{"formula": "Al2NP", "sg": "No. 8", "xc": "PET-OMAD-S (machine-learned potential)", "cell volume [Å³]": 234.6, "number of atoms in the cell": 16, "volume per atom [Å³]": 14.67}
{"formula": "Pd2AsPBr2", "sg": "No. 4", "xc": "PET-OMAD-S (machine-learned potential)", "remark": "doubtful: it relaxed to a cell whose proportions differ from the given one's by over 8%", "cell volume (12 atoms) [Å³]": 246.2}
{"formula": "NaHoSe2", "sg": "R-3m", "xc": "r2SCAN+rVV10", "cell volume (hexagonal axes, 12 atoms) [Å³]": 297.2}
{"formula": "CaLaRh2Si2", "sg": "P4/nmm", "xc": "r2SCAN+rVV10", "cell volume (Z = 2) [Å³]": 241.3, "volume per atom [Å³]": 20.11}
{"formula": "Nb2Y5O12", "sg": "No. 12", "xc": "r2SCAN", "cell volume (38 atoms) [Å³]": 510.3, "volume per atom [Å³]": 13.43}
{"formula": "Ti5MoAl2C4", "sg": "P-3m1", "xc": "MACE-MPA-0 (machine-learned potential)", "cell volume (Z = 1) [Å³]": 152.4}
{"formula": "NbTaC2", "sg": "No. 164", "xc": "PBE", "cell volume [Å³]": 134.9, "number of formula units Z": 3}
{"formula": "SbVC2", "sg": "No. 186", "xc": "PBE", "cell volume [Å³]": 112.7, "number of atoms in the cell": 8}